Calculated properties

NpNa2K2O4 (space group C2/m) / r²SCAN+U / VBM offset between the two spin channels: 1.73 eV / opposite-spin CBM relative to the overall CBM: 0.03 eV
GeV2I6 (space group C2/m) / r²SCAN+U+rVV10 / VBM offset between the two spin channels: 0.60 eV / opposite-spin CBM relative to the overall CBM: 0.09 eV
MnSrNa2Br8 (space group P2/m) / r²SCAN+U+rVV10 / VBM offset between the two spin channels: 0.12 eV / opposite-spin CBM relative to the overall CBM: 2.49 eV
W3VCs2O12 (space group R-3m) / r²SCAN+U / VBM offset between the two spin channels: 1.77 eV / opposite-spin CBM relative to the overall CBM: 0.32 eV
PuLaRbCl6 (space group P-31c) / r²SCAN+U / VBM offset between the two spin channels: 4.84 eV / opposite-spin CBM relative to the overall CBM: 0.07 eV
FeTa3P6O24 (space group R3) / r²SCAN+U / VBM offset between the two spin channels: 0.02 eV / opposite-spin CBM relative to the overall CBM: 0.86 eV
CrScCl6 (space group C2) / r²SCAN+U+rVV10 / VBM offset between the two spin channels: 0.29 eV / opposite-spin CBM relative to the overall CBM: 0.82 eV
AgCu6VMo5O24 (space group P1) / r²SCAN+U / VBM offset between the two spin channels: 0.01 eV / opposite-spin CBM relative to the overall CBM: 0.03 eV
CoTiLiH6 (space group F-43m) / r²SCAN / VBM offset between the two spin channels: 2.45 eV / opposite-spin CBM relative to the overall CBM: 0.08 eV
V2NpNa3S6 (space group C2/m) / r²SCAN / VBM offset between the two spin channels: 1.27 eV / opposite-spin CBM relative to the overall CBM: 1.09 eV
PuCa2NaBr8 (space group P2/m) / r²SCAN+U / VBM offset between the two spin channels: 0.56 eV / opposite-spin CBM relative to the overall CBM: 1.72 eV
SrVO5P (space group C2/c) / r²SCAN+U / VBM offset between the two spin channels: 3.15 eV / opposite-spin CBM relative to the overall CBM: 1.29 eV
CaCr(PO4)2 (space group P-3) / r²SCAN+U / VBM offset between the two spin channels: 0.21 eV / opposite-spin CBM relative to the overall CBM: 2.01 eV
CrSrAsO6 (space group P312) / r²SCAN+U / VBM offset between the two spin channels: 0.91 eV / opposite-spin CBM relative to the overall CBM: 1.08 eV
Co5Ba5O14 (space group C2) / r²SCAN+U / VBM offset between the two spin channels: 0.05 eV / opposite-spin CBM relative to the overall CBM: 0.38 eV
C26H32Cl2MnN4O2 (space group P-1) / r²SCAN+rVV10 / VBM offset between the two spin channels: 0.93 eV / opposite-spin CBM relative to the overall CBM: 0.03 eV
VSr2S4 (space group Pnn2) / r²SCAN+rVV10 / VBM offset between the two spin channels: 1.48 eV / opposite-spin CBM relative to the overall CBM: 0.65 eV
TcNaRbF6 (space group P-31c) / r²SCAN / VBM offset between the two spin channels: 2.82 eV / opposite-spin CBM relative to the overall CBM: 1.38 eV
NpPbTlCl6 (space group P-31c) / r²SCAN+U / VBM offset between the two spin channels: 1.39 eV / opposite-spin CBM relative to the overall CBM: 0.42 eV
RhPdLi2F8 (space group Cmmm) / r²SCAN / VBM offset between the two spin channels: 0.02 eV / opposite-spin CBM relative to the overall CBM: 0.42 eV